First-principles data

Crystal	Method	Remark	Result
glassy Sn₀.₅₂Si₀.₂₁W₀.₂Ga₀.₀₇O₂.₁₆₅	r2SCAN with HSE06's shift	a learned potential made the glass	calculated Tauc optical gap 3.721 eV; RI at 633 nm 1.889
glassy Zr₀.₃₆Hf₀.₃₃Ta₀.₃₁O₂.₁₅₅	r2SCAN with HSE06's shift	a learned potential made the glass	calculated Tauc optical gap 4.895 eV; RI at 633 nm 2.135
glassy Si₀.₈₅Ti₀.₁₅O₂	r2SCAN with HSE06's shift	a learned potential made the glass	calculated Tauc optical gap 5.375 eV; RI at 633 nm 1.552
amorphous Hf58Al42 oxide	r2SCAN with HSE06's shift	a learned potential made the glass	calculated Tauc optical gap 5.729 eV; RI at 633 nm 1.969
glassy Si₀.₅₅Sr₀.₂₄Na₀.₂₁O₁.₄₄₅	r2SCAN with HSE06's shift	a learned potential made the glass	calculated Tauc optical gap 5.834 eV; RI at 633 nm 1.562
glassy Ge₀.₁₈As₀.₂₁Se₀.₆₁	r2SCAN with HSE06's shift	a learned potential made the glass; this method failed a lab check: Tauc gap, between like materials	calculated Tauc optical gap 1.683 eV
a-(SiO$_2$)$_{0.693}$(Al$_2$O$_3$)$_{0.307}$	r2SCAN with HSE06's shift	a learned potential made the glass	calculated Tauc optical gap 6.270 eV; RI at 633 nm 1.538
glassy SiBaOxNy (Si:Ba = 80:20, O:N = 32:68)	r2SCAN with HSE06's shift	a learned potential made the glass	calculated Tauc optical gap 4.389 eV; RI at 633 nm 1.880
glassy La₀.₆₆Hf₀.₁₇Zr₀.₁₇O₁.₆₇	r2SCAN with HSE06's shift	a learned potential made the glass	calculated Tauc optical gap 5.162 eV; RI at 633 nm 2.091
amorphous Ge17Se83	r2SCAN with HSE06's shift	a learned potential made the glass; this method failed a lab check: Tauc gap, between like materials	calculated Tauc optical gap 1.736 eV
glassy Si₀.₆B₀.₃₄P₀.₀₆O₁.₈₆	r2SCAN with HSE06's shift	a learned potential made the glass	calculated Tauc optical gap 8.139 eV; RI at 633 nm 1.458
glassy As₀.₂₇Se₀.₆₈S₀.₀₅	r2SCAN with HSE06's shift	a learned potential made the glass; this method failed a lab check: Tauc gap, between like materials	calculated Tauc optical gap 1.56 eV